First-principles data

Rh<sub>2</sub>Ga<sub>2</sub>Sn (P-3m1) by HSE06 -> volume of the unit cell 84.03 Å³, number of atoms in the cell 5, volume per atom 16.81 Å³
CsNbCl6 (R-3) by PBEsol (remark: doubtful: two programs disagree under PBEsol) -> volume of the unit cell (hexagonal axes) 679.2 Å³, number of atoms in the cell 24
KRbMg3GeP4 (P2) by PET-MAD-S 1.6 (machine-learned potential) -> cell volume 253.0 Å³, number of atoms in the cell 10
Nb3Co2RuSi3 (Amm2) by MACE-MPA-0 (machine-learned potential) -> volume of the unit cell (18 atoms) 249.7 Å³
LiBa2OsO6 (Fm-3m) by r2SCAN -> conventional cell volume 531.2 Å³, number of atoms in the cell 40
Mn<sub>2</sub>Fe<sub>3</sub> (Fmmm) by MACE-MPA-0 (machine-learned potential) -> cell volume 223.7 Å³, number of atoms in the cell 20
SbBN<sub>2</sub> (R3m) by r2SCAN -> cell volume V (hexagonal axes, Z = 3) 127.8 Å³, volume per atom 10.65 Å³
BiSbSeTe<sub>2</sub> (P2/m) by r²SCAN+rVV10 -> unit cell volume 321.4 Å³, number of formula units Z 2
Pt3ZnPbSb (Cm) by PBEsol -> unit-cell volume (Z = 8) 927.9 Å³
Cs3Sb3O8 (P-3m1) by r2SCAN -> volume of the unit cell (14 atoms) 289.2 Å³, volume per atom 20.66 Å³
rock-salt HfN (Fm-3m) by HISS -> cell volume V (8 atoms) 91.71 Å³
Hf<sub>5</sub>Pb (Cmmm) by PET-MAD-S 1.6 (machine-learned potential) -> unit cell volume 267.4 Å³, number of formula units Z 2
ZrNbCo<sub>2</sub> (P2<sub>1</sub>/m) by r2SCAN -> cell volume V 122.6 Å³, number of atoms in the cell 8
MoRu<sub>5</sub> (P-62m) by LAK -> volume of the unit cell (6 atoms) 86.49 Å³, volume per atom 14.42 Å³
ordered In<sub>0.5</sub>Ga<sub>0.5</sub>S (P-6m2) by PBE+D3(BJ) -> unit cell volume (8 atoms) 190.2 Å³
RuNiSi<sub>4</sub> (R-3m) by SevenNet-l3i5 (machine-learned potential) -> conventional cell volume (hexagonal axes) 258.0 Å³, number of atoms in the cell 18